Calculated properties

crystal; symmetry; system; functional; remark; E_vac − EF [eV]
Ti₃Ge₂ (100); P4/mbm, No. 127; t_film = 10.1 Å; MS0; -; 3.9
Dy₂Hg₃ (112); I4/mmm, No. 139; -; DFT-r2SCAN; -; 3.5
SrCo₂Sn₈ (010); Cccm, No. 66; 2 Sn termination above 2 Sn and Sn; DFT-r2SCAN; -; 4.2
Pt₂TiO₆ (033̄2); P321, No. 150; -; r2SCAN+U; -; 6.3
Rh₂NiGa₃ (101); P4/mmm, No. 123; t_film = 11.3 Å; SG4; -; 4.0
Sc₄Te₄Se (312̄); C2/m, No. 12; Sc termination above Sc₂Te₄Se; r2SCAN+rVV10; -; 3.8
CaCu₂Si₂ (101); I4/mmm, No. 139; -; DFT-r2SCAN; -; 2.7
NdYbS₃ (001); Cmcm, No. 63; S termination above Yb; DFT-r2SCAN; -; 5.8
Ca₂Pt₂Cd; -; (010)-oriented slab, film thickness ~9 Å; DFT-PBEsol; -; 3.5
Co₈B (331); Fm3̄m, No. 225; -; DFT-r2SCAN; -; 4.6
SmAuGa; Pnma; (100) surface; DFT-r2SCAN; -; 2.5
Ti2Sn; P63/mmc; (11-20) surface; DFT-r2SCAN; -; 4.3
La₃Pd₂CuIn₃ (112̄1); P6̄2m, No. 189; 2 Pd termination above 2 La; DFT-r2SCAN; -; 3.2
Mg₃Y₃Ir₂Au; -; (101̄0)-oriented slab, thickness: approx. 13 Å, indexing: ordered cell; DFT-r2SCAN; -; 3.0
Ca₅Pd₂ (001); C2/c, No. 15; t_film = 11.3 Å; r2SCAN+D3(BJ)-ATM; -; 2.9
NbRh₂Al₃; -; (110)-oriented slab, thickness: approx. 8 Å, indexing: ordered cell; AM05; -; 4.3
Sc₆PtSe₂ (101̄0); P6̄2m, No. 189; t_film = 12.9 Å; optB88-vdW; -; 3.4
NbSe₅ (041); Cmcm, No. 63; Se termination above Se, Nb, 2 Se, Se and 2 Se; r2SCAN+rVV10; -; 4.4
ScHfIrCo; F-43m; (110) surface, 4.5 Å film; DFT-HSE06; doubtful; 3.9
Pt₈PdCu₂ (100); C2/m, No. 12; t_film = 13.4 Å; DFT-HSE06; -; 5.1
Y4Se3S2; C2/m; (201) surface; DFT-PBEsol; -; 3.5
SrPdSi (111); P2₁3, No. 198; a half-occupied layer of Sr termination above Pd; DFT-r2SCAN; -; 3.6
La₃CBi (100); Pnma, No. 62; La termination above La and C; r2SCAN+rVV10; -; 3.0
YCo₃Ni₂ (112̄0); P6/mmm, No. 191; -; DFT-r2SCAN; -; 3.9